compound  symmetry  functional  result
InB4PAs4  No. 82  PET-OMAD-S (machine-learned potential)  cell volume (20 atoms) 305.8 Å³
Mg2Ge3  No. 58  DFT-r2SCAN  unit cell volume 206.4 Å³; number of atoms in the cell 10
CuAu-ordered GaAlN2  -  SevenNet-0+D3(BJ) (machine-learned potential)  volume of the unit cell 43.80 Å³; number of atoms in the cell 4
AuIrSc4  No. 123  DFT-PBEsol  conventional cell volume (Z = 1) 120.0 Å³; volume per atom 20.00 Å³
Y3CTe  No. 63  DFT-r2SCAN  cell volume V (20 atoms) 471.2 Å³; volume per atom 23.56 Å³
PdCs2H4  No. 136  optB86b-vdW  cell volume 328.7 Å³; number of formula units Z 2
Bi2ZnBa  No. 139  r2SCAN+rVV10  cell volume 505.6 Å³; number of atoms in the cell 16; volume per atom 31.60 Å³
Tl2RaO2  R-3m  r2SCAN+rVV10  unit cell volume (hexagonal axes) 346.4 Å³; number of formula units Z 3; volume per atom 23.09 Å³
CoRh2Ru2  No. 71  PET-OMat-S (machine-learned potential)  volume of the conventional unit cell 132.9 Å³; number of atoms in the cell 10
In4SnTe7  No. 164  r2SCAN+rVV10  volume of the conventional unit cell 376.3 Å³; number of formula units Z 1
SiPb  No. 119  PET-OMAD-S (machine-learned potential)  conventional cell volume (Z = 2) 94.27 Å³
TcSc22CaSe24S24  No. 1  DFT-r2SCAN  cell volume V 1560 Å³; number of atoms in the cell 72; volume per atom 21.67 Å³
ZrAl3-type InPd3  -  r2SCAN+SOC  cell volume V 255.5 Å³; number of formula units Z 4; volume per atom 15.97 Å³
Au2PtPd2  No. 12  DFT-r2SCAN  volume of the unit cell (Z = 2) 161.6 Å³
GaIn3Te4  No. 97  PET-OMat-S (machine-learned potential)  cell volume (16 atoms) 521.2 Å³
TlCsFBr  No. 99  PET-MAD-S 1.6 (machine-learned potential)  unit-cell volume (Z = 1) 144.7 Å³